According to PET-OMat-S+D3(BJ) (machine-learned potential), MgCdZn₂S₄ (P3m1, No. 156) has a unit cell volume (8 atoms) of 172.3 Å³.

According to PBE, Zn₅S₃Se₂ (R3m, No. 160) has a volume of the conventional unit cell (hexagonal axes) of 645.7 Å³, a number of formula units Z of 3 and a volume per atom of 21.52 Å³.

At the rev-vdW-DF2 level, Hf₂TaW₂C₅ (C2/m, No. 12) shows a conventional cell volume of 222.9 Å³ and a number of atoms in the cell of 20.

At the rigid-ion Morse (force field) level, beta-quartz GeO₂ shows a unit cell volume (Z = 3) of 153.8 Å³ and a volume per atom of 17.09 Å³.

According to r2SCAN+rVV10, Nb₄Mn₈AlSn₃ (Pm-3m, No. 221) has a conventional cell volume (16 atoms) of 256.8 Å³ and a volume per atom of 16.05 Å³.

According to r2SCAN, Sc₂OSe₂ (C2/m, No. 12) has a unit-cell volume of 405.6 Å³ and a number of formula units Z of 4.

At the r2SCAN+U level, K₂CoFeO₄ (P222₁, No. 17) shows a volume of the conventional unit cell (Z = 2) of 244.3 Å³ and a volume per atom of 15.27 Å³.

According to HSE06+D3(BJ), Hf2SnS4Se2 (Cm) has a conventional cell volume (Z = 2) of 406.9 Å³ and a volume per atom of 22.60 Å³.

At the PET-OMat-S (machine-learned potential) level, Ag₂In₂Se₃S (Pm, No. 6) shows a volume of the unit cell of 226.7 Å³ and a number of formula units Z of 1.

According to mBEEF, Ca4Ti3O10 (I4/mmm) has a cell volume V (Z = 2) of 406.4 Å³.

At the PBEsol level, Ba2MnFeO6 (P4/mmm) shows a cell volume (10 atoms) of 117.4 Å³.

At the PBEsol level, Ti₃MoGa₂ (P4/mmm, No. 123) shows a unit cell volume of 92.16 Å³ and a number of atoms in the cell of 6.

At the r2SCAN+U level, WMoO₆ (P3, No. 143) shows a conventional cell volume of 358.1 Å³, a number of atoms in the cell of 24 and a volume per atom of 14.92 Å³.

According to rev-vdW-DF2, Li₂ZnCdAs₂ (P-4m2, No. 115) has a unit cell volume of 117.1 Å³, a number of formula units Z of 1 and a volume per atom of 19.52 Å³.

At the r2SCAN level, rhombohedral NdOF shows a cell volume (hexagonal axes) of 265.3 Å³ and a number of formula units Z of 6.

According to HSE06, Al₄Sb₃Se (Pmm2, No. 25) has a cell volume V (Z = 1) of 178.9 Å³.